Simulation summary

BaLaCu2Si2 (P-3m1) by r²SCAN -> width of hyperbolic range 0.00 eV, mean interband ε2 from 800 to 2500 nm 28
Ca6Ag5Al (Immm) by r²SCAN -> width of hyperbolic range 0.00 eV, mean interband ε2 from 800 to 2500 nm 23
NiRhBi2 (P-3m1) by r²SCAN -> width of hyperbolic range 0.00 eV, mean interband ε2 from 800 to 2500 nm 42
LaYPtZn (Amm2) by r²SCAN -> width of hyperbolic range 0.00 eV, mean interband ε2 from 800 to 2500 nm 42
BaLa4In5 (P4/mmm) by r²SCAN -> width of hyperbolic range 0.00 eV, mean interband ε2 from 800 to 2500 nm 35
LaZn7 (Immm) by r²SCAN -> width of hyperbolic range 0.00 eV, mean interband ε2 from 800 to 2500 nm 45
MgZrIrPt (I-4m2) by r²SCAN -> width of hyperbolic range 0.00 eV, mean interband ε2 from 800 to 2500 nm 32
YMg2Pt2 (Cmc21) by r²SCAN -> width of hyperbolic range 0.00 eV, mean interband ε2 from 800 to 2500 nm 47
SrScPd (P4/nmm) by r²SCAN -> width of hyperbolic range 0.00 eV, mean interband ε2 from 800 to 2500 nm 25
Pd5AuIn4 (P4/mmm) by r²SCAN -> width of hyperbolic range 0.00 eV, mean interband ε2 from 800 to 2500 nm 18
Hf3AuC2 (P63/mmc) by r²SCAN -> width of hyperbolic range 0.00 eV, mean interband ε2 from 800 to 2500 nm 28
Sr2MgCu2 (Immm) by r²SCAN -> width of hyperbolic range 0.00 eV, mean interband ε2 from 800 to 2500 nm 35
Y6InS4 (Cmcm) by r²SCAN -> width of hyperbolic range 0.00 eV, mean interband ε2 from 800 to 2500 nm 31
PdAuZnAl (P4mm) by r²SCAN -> width of hyperbolic range 0.00 eV, mean interband ε2 from 800 to 2500 nm 16
NiRhAl2 (P4/mmm) by r²SCAN -> width of hyperbolic range 0.00 eV, mean interband ε2 from 800 to 2500 nm 19
Ba2CaPt7Al2 (R-3m) by r²SCAN -> width of hyperbolic range 0.00 eV, mean interband ε2 from 800 to 2500 nm 42
SrMgSb2 (P4/nmm) by r²SCAN+rVV10 -> width of hyperbolic range 1.38 eV, mean interband ε2 from 800 to 2500 nm 5.0
YCu9Ag2 (R-3m) by r²SCAN -> width of hyperbolic range 0.00 eV, mean interband ε2 from 800 to 2500 nm 53
Ca2NiPt3Sb4 (P-4m2) by r²SCAN -> width of hyperbolic range 0.00 eV, mean interband ε2 from 800 to 2500 nm 31
Ca3Rh2Au (P4/mmm) by r²SCAN -> width of hyperbolic range 0.00 eV, mean interband ε2 from 800 to 2500 nm 41
Ca3Pd4P4 (Pmmm) by r²SCAN -> width of hyperbolic range 0.00 eV, mean interband ε2 from 800 to 2500 nm 22
Rh12IrPt3 (P4/mmm) by r²SCAN -> width of hyperbolic range 0.00 eV, mean interband ε2 from 800 to 2500 nm 63
Sc4Pt5Ag (P4/mmm) by r²SCAN -> width of hyperbolic range 0.00 eV, mean interband ε2 from 800 to 2500 nm 24
Sc3ZrGe2C2 (P3m1) by r²SCAN -> width of hyperbolic range 0.26 eV, mean interband ε2 from 800 to 2500 nm 17
Ti5NbPt2 (P-4m2) by r²SCAN -> width of hyperbolic range 0.00 eV, mean interband ε2 from 800 to 2500 nm 54
InZrSeS (R3m) by r²SCAN -> width of hyperbolic range 0.20 eV, mean interband ε2 from 800 to 2500 nm 16
CaPd2P2 (P4/nmm) by r²SCAN -> width of hyperbolic range 0.00 eV, mean interband ε2 from 800 to 2500 nm 37
RhAu2Bi8 (C2/m) by r²SCAN+rVV10 -> width of hyperbolic range 0.00 eV, mean interband ε2 from 800 to 2500 nm 57
Nb14AlSn (P4/mmm) by r²SCAN -> width of hyperbolic range 0.00 eV, mean interband ε2 from 800 to 2500 nm 52
AlB2-type NbB2 (P6/mmm) by r²SCAN -> width of hyperbolic range 0.00 eV, mean interband ε2 from 800 to 2500 nm 28
Sr3In2Ga2 (C2/m) by r²SCAN -> width of hyperbolic range 0.29 eV, mean interband ε2 from 800 to 2500 nm 22
PdTeSe (P3m1) by r²SCAN+rVV10 -> width of hyperbolic range 0.00 eV, mean interband ε2 from 800 to 2500 nm 52